DFT results

| Formula | Space group | Functional | Result |
|---|---|---|---|
| F8HgK2Pb | P2/m | r²SCAN | average volume of potassium atoms by Bader partitioning 18.9 Å^3; average volume of lead atoms by Bader partitioning 13.0 Å^3; average volume of mercury atoms by Bader partitioning 21.9 Å^3; average volume of fluorine atoms by Bader partitioning 15.9 Å^3 |
| AsBa2InPt6 | R-3m | r²SCAN | average volume of barium atoms by Bader partitioning 27.2 Å^3; average volume of platinum atoms by Bader partitioning 23.7 Å^3; average volume of indium atoms by Bader partitioning 18.4 Å^3; average volume of arsenic atoms by Bader partitioning 16.0 Å^3 |
| B6Cr2Sc | P6/mmm | r²SCAN | average volume of scandium atoms by Bader partitioning 8.3 Å^3; average volume of chromium atoms by Bader partitioning 9.0 Å^3; average volume of boron atoms by Bader partitioning 8.2 Å^3 |
| AgPtSr2 | Amm2 | r²SCAN | average volume of strontium atoms by Bader partitioning 21.1 Å^3; average volume of platinum atoms by Bader partitioning 38.2 Å^3; average volume of silver atoms by Bader partitioning 33.6 Å^3 |